PBEsol gives rutile titanium dioxide (P42/mnm, tetragonal) a unit cell volume (Z = 2) of 62.06 Å³.